Simulation summary

With DFT-LDA, we obtain for InK<sub>2</sub>CsBr<sub>4</sub> in No. 139 a unit cell volume of 559.7 Å³ and a number of formula units Z of 2.
Calculations on CrVTa<sub>10</sub> in No. 12 with vdW-DF3-opt1 yield a unit cell volume (24 atoms) of 403.1 Å³ and a volume per atom of 16.80 Å³.
Calculations on Ag<sub>3</sub>Pt<sub>4</sub>V in No. 166 with r2SCAN meta-GGA yield a unit cell volume (hexagonal axes, 48 atoms) of 757.4 Å³.
With DFT-LDA, we obtain for PbBeN<sub>2</sub> in No. 122 a unit cell volume of 183.8 Å³, a number of formula units Z of 4 and a volume per atom of 11.49 Å³.
Calculations on CuAgCs<sub>2</sub>Br<sub>6</sub> in No. 139 with HSEsol yield a unit cell volume (Z = 2) of 618.4 Å³.
With SCAN+rVV10, we obtain for Na2ZnSiS4 in I-4 a unit cell volume of 342.4 Å³ and a number of atoms in the cell of 16.
With r2SCAN+U, we obtain for VNiCs<sub>2</sub>I<sub>6</sub> in No. 225 a unit cell volume (Z = 4) of 1513 Å³.
With MACE-MPA-0 (machine-learned potential), we obtain for TaNi2Al in Immm a unit cell volume of 106.5 Å³ and a number of atoms in the cell of 8.
With r2SCAN meta-GGA, we obtain for NiAl in No. 166 a unit cell volume (hexagonal axes) of 73.13 Å³ and a number of formula units Z of 3.
Calculations on MoCuO<sub>4</sub> in No. 15 with r2SCAN+U yield a unit cell volume (24 atoms) of 431.5 Å³ and a volume per atom of 17.98 Å³.
Calculations on SrMg6Al2 in P4/mmm with AM05 yield a unit cell volume (9 atoms) of 216.6 Å³.
With r2SCAN meta-GGA, we obtain for ZrCuRbS<sub>3</sub> in No. 11 a unit cell volume of 284.3 Å³ and a number of atoms in the cell of 12.